crystal	space group	case	method	remark	result
wurtzite aluminum nitride	#186	defect pair of a missing Al atom and Ga on the Al site	HSE06	Ga_Al–v_Al can rearrange into a lower defect; v_Al can rearrange into a lower defect	complex binding energy for (Ga_Al–v_Al)^+ from Ga_Al^0 + v_Al^+ (positive = bound) 0.01 eV; complex binding energy for (Ga_Al–v_Al)^0 from Ga_Al^0 + v_Al^0 (positive = bound) 0.01 eV; complex binding energy for (Ga_Al–v_Al)^- from Ga_Al^0 + v_Al^- (positive = bound) 0.03 eV; complex binding energy for (Ga_Al–v_Al)^2- from Ga_Al^0 + v_Al^2- (positive = bound) 0.02 eV; complex binding energy for (Ga_Al–v_Al)^3- from Ga_Al^0 + v_Al^3- (positive = bound) 0.00 eV
GeAs4Se8	#216	conduction-band electrons	HSE06 + SOC	-	S at carrier concentration 1e+18 cm⁻³ and T = 900 K -440 μV/K; S at carrier concentration 1e+19 cm⁻³ and T = 900 K -372 μV/K; S at carrier concentration 1e+20 cm⁻³ and T = 900 K -191 μV/K; S at carrier concentration 1e+21 cm⁻³ and T = 900 K -54 μV/K
(0001)-oriented KLa3Te4 surface	#166	-	r2SCAN+rVV10	-	surface energy per unit area 0.48 J/m²
NaAu(NO3)4	#14	-	r2SCAN	-	E above hull 0.0 meV/atom; cohesion energy 3.65 eV per atom; volumetric mass density 3.24 g/cm³; energy of formation including the spin-orbit interaction -0.443 eV per atom